Computed values

| Crystal | Space group | Theory | Remark | Result |
|---|---|---|---|---|
| Cd5S3Te2 | Imm2, no. 44 | r²SCAN | - | volume of the unit cell (20 atoms) 578.4 Å³ |
| Ba2CaSb2 | P-3m1, no. 164 | HSE06 | - | volume of the conventional unit cell (Z = 1) 205.4 Å³ |
| rhombohedral BiFeO3 | R3c | PBE | not the ground state | unit-cell volume (hexagonal axes) 372.8 Å³; number of atoms in the cell 30; volume per atom 12.43 Å³ |
| AlSi | Pmma, no. 51 | r²SCAN | - | volume of the conventional unit cell 581.8 Å³; number of atoms in the cell 32; volume per atom 18.18 Å³ |
| wurtzite ZnO | - | PBE | - | volume of the conventional unit cell 49.64 Å³; number of formula units Z 2; volume per atom 12.41 Å³ |
| MgGeO3 | R-3c | PBEsol+D3(BJ) | - | volume of the unit cell (hexagonal axes, Z = 6) 319.3 Å³ |
| Lu2Os2O7 pyrochlore | - | MACE-MPA-0 (machine-learned potential) | - | unit-cell volume (Z = 8) 1053 Å³ |
| Cs2P3 | Fmmm, no. 69 | r²SCAN | - | volume of the conventional unit cell (Z = 8) 1454 Å³; volume per atom 36.34 Å³ |
| C40 TaGe2 | - | MS1 | - | unit cell volume 141.7 Å³; number of atoms in the cell 9; volume per atom 15.74 Å³ |
| cubic perovskite BaZrO3 | - | B3LYP | - | volume of the unit cell 75.80 Å³; number of formula units Z 1 |
| SnGe2 | P-6m2 | AM05 | - | unit cell volume (12 atoms) 323.9 Å³ |
| Ba3TiAl2O9 | P-3m1, no. 164 | MACE-MPA-0 (machine-learned potential) | - | volume of the unit cell (15 atoms) 188.4 Å³ |